Computed values

wurtzite indium nitride (P6₃mc) by r²SCAN -> magnetic moment 0.00 μ_B/atom
C₁₈H₁₂F₄N₂S₂ (P2₁/c) by r2SCAN+rVV10 -> E above hull 357 meV atom⁻¹, energy of cohesion 5.06 eV/atom, density ρ 1.64 g/cm3
CmAuAl₄Ge₂ (R-3m) by r²SCAN -> Bader partial charge averaged over Cm sites 1.41 e, Bader partial charge averaged over Au sites -4.10 e, Bader partial charge averaged over Al sites 1.83 e, Bader partial charge averaged over Ge sites -2.32 e
VMn2Rh3 (Pmmm) by r2SCAN + SOC -> spin magnetization 0.07 T
TiAu (P4/mmm), (101) surface plane, TiAu-terminated, with TiAu beneath by r²SCAN -> local moment on the titanium atoms nearest the surface 1.06 μ_B
CaLa2O4 (Pnma), electrons by r2SCAN + SOC -> Seebeck coefficient S at T = 600 K and doping concentration 1e+18 cm⁻³ -621 μV K⁻¹, Seebeck coefficient S at T = 600 K and doping concentration 1e+19 cm⁻³ -424 μV K⁻¹, Seebeck coefficient S at T = 600 K and doping concentration 1e+20 cm⁻³ -233 μV K⁻¹, Seebeck coefficient S at T = 600 K and doping concentration 1e+21 cm⁻³ -67 μV K⁻¹
Li₂AcRhH₈ (P-3m1) by r2SCAN shifted to the HSE06 gap -> refractive index in the long-wavelength limit 2.16, clamped-ion dielectric permittivity ε(∞) 4.66, refractive index at 589 nm 2.25, Δn(λ → ∞) 0.054, birefringence value (Δn) at λ = 589 nm 0.056, Vd 16
TlMnCl3 (Pnma), at 300 K by r2SCAN+U+rVV10 -> third-order force as a percentage of the second-order force for classical thermal displacements 24, percent of heat-carrying phonon scattering due to four-phonon processes 16, Wigner coherence term as a percentage of total κL 25
BaAg₂S₂ (P-3m1), (0001) surface plane, Ag-terminated, with S beneath, from the bulk band edges by HSE06 -> surface ionization potential 5.52 eV
BeZnSi2P4 (I-4) by r²SCAN -> hole eff. mass (directional harmonic avg.) 0.318 m_e, Hill shear modulus 67.37 GPa, polycrystalline Young's modulus (Hill) 164.0 GPa, C11 160.5 GPa, C12 61.44 GPa, C13 65.39 GPa
Pt₃Ge (I4/mcm), electrons by r2SCAN + SOC (remark: The undoped crystal's own electrons and holes change the coefficient by 10 μV/K or more up to 10²⁰ per cm³ at 300 K, up to 10²¹ at 600 K and up to 10²¹ at 900 K, and the second set's often at heavier doping and lower temperature too. Those values, of which some even have their sign reversed, hang on the overlap, and on giving electrons and holes the same relaxation time. HSE06 gives these bands no gap) -> Seebeck coefficient S at T = 900 K and doping concentration 1e+18 cm⁻³ 18 μV K⁻¹, Seebeck coefficient S at T = 900 K and doping concentration 1e+19 cm⁻³ 17 μV K⁻¹, Seebeck coefficient S at T = 900 K and doping concentration 1e+20 cm⁻³ 12 μV K⁻¹, Seebeck coefficient S at T = 900 K and doping concentration 1e+21 cm⁻³ -38 μV K⁻¹
monoclinic indium monoselenide, absolute temperature 300 K by r2SCAN+rVV10 -> median vg (heat carriers, highest-κ direction) 1.6 km s⁻¹, median relaxation time of heat-carrying phonons along the highest-κ direction 22 ps
AgScSe₂ (P-3m1), Sc-on-Ag antisite defect (Sc_Ag), optimal growth conditions for forming the defect by r2SCAN with HSE06 band edges (remark: further charges may be stable) -> energy of formation for net charge +2 with the electron chemical potential at the VBM -0.11 eV, energy of formation for net charge +1 with the electron chemical potential at the VBM 0.99 eV
C15H8F3NO2 (Cc) by r2SCAN+rVV10 -> atomic volume 10.1 Å³ per atom
orthorhombic lanthanum dititanate (Cmc2₁) by r²SCAN (remark: signs depend on the cell's orientation) -> ionic contribution to the clamped EO tensor element r33 -15.3 pm/V, ionic contribution to the clamped EO tensor element r51 -15.1 pm/V, ionic contribution to the clamped EO tensor element r13 -11.0 pm/V, ionic contribution to the clamped EO tensor element r23 -3.84 pm/V, ionic contribution to the clamped EO tensor element r42 2.22 pm/V
ordered Mg₀.₈Zn₀.₂O (C2/m), F-for-O substitution (F_O), Wyckoff 4i, x = 0.4, y = 0, z = 0.1, growth conditions giving the defect its lowest formation energy by r2SCAN with HSE06 band edges (remark: further charges may be stable) -> energy of formation for net charge +1 with the electron chemical potential at the VBM -2.36 eV, energy of formation for net charge -1 with the electron chemical potential at the VBM 8.12 eV